cubic Sc2AlGa [Fm-3m]
functional: MS0
unit-cell volume: 305.9 Å³
number of formula units Z: 4

tetragonal BaLaTi2O6 [P4/mmm]
functional: DFT-r2SCAN
unit-cell volume (Z = 1): 124.6 Å³
volume per atom: 12.46 Å³

tetragonal RhPd2H2 [I4/mmm]
functional: DFT-r2SCAN
unit-cell volume: 98.30 Å³
number of atoms in the cell: 10
volume per atom: 9.830 Å³

InAl2P2As [P3m1]
functional: PET-MAD-S 1.6 (machine-learned potential)
unit-cell volume: 275.9 Å³
number of atoms in the cell: 12

hexagonal TaAg2 [P6_422]
functional: PET-MAD-S 1.6 (machine-learned potential)
unit-cell volume (9 atoms): 155.8 Å³

monoclinic ZrTiSe4 [P2/m]
functional: DFT (LDA)
unit-cell volume: 131.3 Å³
number of formula units Z: 1
volume per atom: 21.88 Å³

orthorhombic ZrPdB [Cmmm]
functional: DFT-r2SCAN
unit-cell volume (Z = 4): 181.6 Å³

HfPtVS6 [P312]
functional: rev-vdW-DF2
unit-cell volume: 176.7 Å³
number of formula units Z: 1

rhombohedral SnSi6C2Ge5 [R3m]
functional: DFT-HSE06
unit-cell volume (hexagonal axes, 42 atoms): 792.9 Å³

rhombohedral AgVO3 [R-3]
functional: DFT (LDA)
unit-cell volume (hexagonal axes): 336.6 Å³
number of formula units Z: 6
volume per atom: 11.22 Å³

orthorhombic ScPb2NbO6 [Amm2]
functional: MS2
unit-cell volume: 278.7 Å³
number of formula units Z: 2

hexagonal GaAs [P6_3/mmc]
functional: DFT-r2SCAN
unit-cell volume: 76.46 Å³
number of atoms in the cell: 4
volume per atom: 19.11 Å³

C15 EuAl2
functional: DFT-r2SCAN
unit-cell volume (24 atoms): 520.1 Å³

monoclinic GeCSi2O8 [C2]
functional: DFT-r2SCAN
unit-cell volume: 280.9 Å³
number of formula units Z: 2

trigonal NbWZr2S8 [P3m1]
functional: r2SCAN+D3(BJ)
unit-cell volume: 246.3 Å³
number of formula units Z: 1

orthorhombic Ba3Lu2O6 [Cmce]
functional: DFT-r2SCAN
unit-cell volume (Z = 4): 791.6 Å³

orthorhombic LaAgPt2Zn2 [Cccm]
functional: r2SCAN+SOC
unit-cell volume (Z = 4): 442.3 Å³
volume per atom: 18.43 Å³

GaAlP2 [P-4m2]
functional: DFT-HSE06
unit-cell volume: 81.80 Å³
number of formula units Z: 1
volume per atom: 20.45 Å³

monoclinic Sc3InN4 [C2/c]
functional: DFT-r2SCAN
unit-cell volume: 374.2 Å³
number of formula units Z: 4

orthorhombic V6WPd [Fmmm]
functional: MACE-MPA-0 (machine-learned potential)
unit-cell volume (32 atoms): 444.6 Å³
volume per atom: 13.89 Å³

CaInP [Pnma]
functional: r2SCAN+rVV10
unit-cell volume: 303.2 Å³
number of formula units Z: 4

tetragonal WCo3 [I4/mmm]
functional: PET-OMat-S (machine-learned potential)
unit-cell volume (8 atoms): 93.67 Å³
volume per atom: 11.71 Å³

cubic HfNi2Ga [Fm-3m]
functional: SevenNet-l3i5 (machine-learned potential)
unit-cell volume (16 atoms): 224.2 Å³
volume per atom: 14.01 Å³

rhombohedral Hg8SeTe7 [R3m]
functional: Stillinger-Weber (force field)
unit-cell volume (hexagonal axes, 48 atoms): 1582 Å³

trigonal Cu2AuCl3 [P-3m1]
functional: PET-MAD-S 1.6 (machine-learned potential)
unit-cell volume: 106.1 Å³
number of formula units Z: 1

orthorhombic Ti2Sn3O10 [Cmm2]
functional: DFT-r2SCAN
unit-cell volume: 685.2 Å³
number of formula units Z: 4

NaAsI4 [C2/c]
functional: r2SCAN+rVV10
unit-cell volume (24 atoms): 885.4 Å³
volume per atom: 36.89 Å³

orthorhombic Cs2Cu2SnS4 [C222]
functional: HSEsol
unit-cell volume: 443.3 Å³
number of formula units Z: 2

orthorhombic Mn3PtO6 [Cmmm]
functional: r2SCAN+U
unit-cell volume: 211.4 Å³
number of atoms in the cell: 20
volume per atom: 10.57 Å³

ScHf2B6 [P6/mmm]
functional: DFT-r2SCAN
unit-cell volume: 89.17 Å³
number of formula units Z: 1

orthorhombic RhSBr [Pmmn]
functional: r2SCAN+rVV10
unit-cell volume: 130.7 Å³
number of atoms in the cell: 6

tetragonal Zn2SnSiSb4 [I-4]
functional: optPBE-vdW
unit-cell volume: 495.4 Å³
number of formula units Z: 2